We ran LAK on PdTiSi (P6_3mc, #186) and found that its DOS within ~0.2 eV of E_F is 0.358 states/eV per atom. We ran r2SCAN+rVV10 on NdTe3 (Cmcm) and found that its ε′(633 nm) is -2.2 and its imaginary dielectric function ε_2(633 nm) is 2.7. We ran r2SCAN+rVV10 on TaN(10−11) (ε-TaN type) with a Mo(110) overlayer and found that its work of separation W_sep is 4.10 J/m², its min(W_sep, 2γ_metal) is 4.10 J/m², its contact angle θ is 78 ° and its equilibrium interfacial distance d_0 is 1.49 Å. When SrBa2Si2 (P4/mbm, #127) is calculated with r²SCAN, the E_hull is 79 meV/atom, the atomization energy per atom is 3.46 eV atom⁻¹ and the mass density is 3.93 g/cm³. When BaSrTi2O6(100) (I4mm) [perovskite (110)] on AlInAs2(112) (P-4m2) [zincblende (110)] is calculated with r2SCAN+rVV10 with HSE06 band edges, the VBM of BaSrTi2O6 relative to AlInAs2 is -3.24 eV and the CBM of BaSrTi2O6 relative to AlInAs2 is -1.33 eV. We ran r2SCAN+rVV10 on Sn2Sr3As4 (P2_1/c, #14) and found that its bulk modulus B_0 is 44 GPa. When litharge-type PbO(001) with a Nb(110) overlayer is calculated with r2SCAN+rVV10, the equilibrium interfacial distance d_0 is 2.80 Å. In the lab, Li2WO4 (R-3) shows an optical gap of 4.1 eV (direct allowed Tauc fit, UV-Vis Kubelka-Munk Tauc plot). When Li2WO4-IV (C2/c) is calculated with G0W0 with the Bethe-Salpeter equation (from r2SCAN) (remark: estimated for the indirect exciton, with the direct one at 4.53 eV), the computed optical gap E_opt from G_0W_0 plus the Bethe-Salpeter equation is 4.41 eV. When NiFe2Mn2 (I4mm, #107) (+1% [001] uniaxial strain) is calculated with MEAM (force field), the min. optical phonon freq. at Γ (imag. as negative) is 91.23 cm⁻¹. When HfBaS3 (R-3, #148) is calculated with GGA-PBEsol, the computed E_g (direct) is 2.429 eV. When a PdDy2BaO5(101) slab (P4/mbm, #127) (Dy-terminated, with 2 O beneath, from the bulk band edges) is calculated with HSE (remark: 4f levels left out), the surface ionization potential (IP) is 4.88 eV. We ran rSCAN on YMnSi (P4/nmm) (on the lattice of LaMnSi) and found that its DOS within ~0.2 eV of E_F is 0.587 states/eV per atom, its spin polarization near E_F is -62.36 % and its largest local magnetic moment (spin contribution) is 2.578 Bohr magnetons.